[r²SCAN] CsRb₂Pb₂F₇ in C2/m, #12: electron mass parallel to the c-axis = 0.58 m_0, m_e*[010] = 0.88 m_0, electron effective mass m* parallel to the reciprocal axis a* = 0.93 m_0
[r²SCAN] AgPtF6 in C2/c: electron mass 20° off the [101] direction = 3.1 m_0
[r2SCAN+rVV10] C15H11ClLiN3O4 in P-1: electron mass 8° off the [11̄1̄] direction = 1.9 m_0, electron mass 24° off the [111] direction = 4.7 m_0, m_e* at 27° from b = 5.2 m_0
[r2SCAN+rVV10] CsThBS₄ in P2₁/m, #11: m_e*[010] = 1.1 m_0, electron effective mass in a direction tilted 20 degrees from the a axis = 8.3 m_0, electron mass 2° off the [101] direction = 17 m_0
[r²SCAN] GaTi2V2Se8 in Imm2: electron effective mass along the a axis = 0.73 m_0, m_e*[010] = 0.80 m_0, electron mass parallel to the c-axis = 1.8 m_0
[r2SCAN+rVV10] CsNaSb in I4/mmm, #139: electron eff. mass (ab plane) = 0.27 m_0, electron mass parallel to the c-axis = 0.32 m_0
[r2SCAN+rVV10] C₁₂H₁₄O₃ in P1̄, #2: m_e* at 6° from b = 2.8 m_0, electron mass 13° off the [101] direction = 21 m_0, electron mass 18° off the [101̄] direction = 29 m_0
[r²SCAN] Ag₅SbSe₄ in Cmc2₁, #36: electron effective mass along the a axis = 0.13 m_0, electron mass parallel to the c-axis = 0.14 m_0, m_e*[010] = 0.28 m_0
[r2SCAN+rVV10] K2BaPbBi2 in Pmc21: electron effective mass along the a axis = 0.24 m_0, electron mass parallel to the c-axis = 0.80 m_0, m_e*[010] = 1.0 m_0
[r²SCAN] SrAg₂F₈ in I422, #97: electron eff. mass (ab plane) = 9.1 m_0, electron mass parallel to the c-axis = 2.6 m_0
[r2SCAN+rVV10] C₁₀H₇BrN₂ in P2₁/c, #14: m_e*[010] = 2.8 m_0, electron mass 20° off the [101̄] direction = 3.0 m_0, electron mass 9° off the [101] direction = 3.3 m_0
[r2SCAN+rVV10] C₂H₇N₃O₃ in Pna2₁, #33: m_e*[010] = 3.3 m_0, electron mass parallel to the c-axis = 22 m_0, electron effective mass along the a axis = 22 m_0
[r2SCAN+rVV10] HgCdSe₂ in Cm, #8: m_e*[010] = 0.033 m_0, effective mass of electrons at an angle of 6° to the normal of the ab plane = 0.034 m_0, electron effective mass in a direction tilted 6 degrees from the a axis = 0.037 m_0
[r²SCAN] NaNdP2S6 in P-1: electron mass 13° off the [011̄] direction = 0.97 m_0, electron effective mass m* along a direction tilted 13° from the reciprocal axis a* = 1.3 m_0, electron mass 19° off the [011] direction = 2.0 m_0
[r2SCAN+rVV10] PbCPH₆Br₃ in Pm, #6: m_e*[010] = 0.13 m_0, electron mass 13° off the [101̄] direction = 0.83 m_0, electron mass 12° off the [101] direction = 0.90 m_0
[r2SCAN+rVV10] C₉H₁₄CdKN₃O₁₀ in P1̄, #2: electron mass 7° off the [110] direction = 8.2 m_0, electron mass 21° off the [101̄] direction = 30 m_0, electron mass 14° off the [11̄1] direction = 46 m_0
[r²SCAN] CuGaMo₂O₈ in C2/c, #15: m_e*[010] = 0.91 m_0, electron mass 12° off the [101̄] direction = 1.8 m_0, electron mass 22° off the [101] direction = 4.0 m_0
[r2SCAN+rVV10] K₄Ac₃US₈ in R3̄m, #166: electron eff. mass (ab plane) = 0.57 m_0, electron mass parallel to the c-axis = 0.82 m_0
[r²SCAN] SrBe₃O₄ in P6̄2c, #190: electron eff. mass (ab plane) = 0.48 m_0, electron mass parallel to the c-axis = 0.61 m_0
[r²SCAN] SrPdF₆ in R3̄, #148: electron eff. mass (ab plane) = 5.6 m_0, electron mass parallel to the c-axis = 6.8 m_0
[r²SCAN] defect chalcopyrite cobalt thiogallate: electron eff. mass (ab plane) = 2.5 m_0, electron mass parallel to the c-axis = 3.4 m_0
[r²SCAN] BiScO3 in C2/m: electron mass 23° off the c-axis = 0.62 m_0, m_e*[010] = 1.1 m_0, electron mass 2° off the [101] direction = 2.0 m_0
[r2SCAN+U+rVV10] CoAuF₆ in P1̄, #2: electron mass 16° off the c-axis = 1.5 m_0, electron effective mass in a direction tilted 15 degrees from the a axis = 3.0 m_0, m_e* (⊥ ac) = 28 m_0
[r²SCAN] La₃Al₂RhO₉ in P3̄m1, #164: electron eff. mass (ab plane) = 1.1 m_0, electron mass parallel to the c-axis = 1.9 m_0
[r²SCAN] Ca2RuP4 in Pbca: electron mass parallel to the c-axis = 0.22 m_0, m_e*[010] = 0.55 m_0, electron effective mass along the a axis = 1.9 m_0
[r²SCAN] KSb₂O₄(PO₄) in C2/c, #15: m_e*[010] = 0.42 m_0, effective mass of electrons at an angle of 14° to the normal of the ab plane = 0.50 m_0, electron effective mass in a direction tilted 14 degrees from the a axis = 0.69 m_0
[r2SCAN+rVV10] PtF4 in P2/c: electron mass 11° off the c-axis = 4.4 m_0, m_e*[010] = 8.0 m_0, electron effective mass m* along a direction tilted 11° from the reciprocal axis a* = 18 m_0
[r2SCAN+U] NiIn2TiO6 in R3: electron eff. mass (ab plane) = 0.39 m_0, electron mass parallel to the c-axis = 0.59 m_0
[r2SCAN+U] Li₂Mn₃GaO₈ in C2/m, #12: effective mass of electrons at an angle of 21° to the normal of the ab plane = 1.4 m_0, m_e*[010] = 1.7 m_0, electron effective mass along [101̄] = 4.4 m_0
[r2SCAN+rVV10] C26H20MnN10O4S2 in P-1: electron effective mass m* along a direction tilted 7° from the reciprocal axis a* = 2.7 m_0, electron mass 18° off the c-axis = 5.0 m_0, effective mass of electrons (18° from the normal to the a–c plane) = 18 m_0
[r²SCAN] SrLaAuS₃ in Cmcm, #63: electron effective mass along the a axis = 0.30 m_0, electron mass parallel to the c-axis = 0.35 m_0, m_e*[010] = 0.35 m_0
[r²SCAN] BaCaF4 in P4/mmm: electron eff. mass (ab plane) = 0.62 m_0, electron mass parallel to the c-axis = 0.87 m_0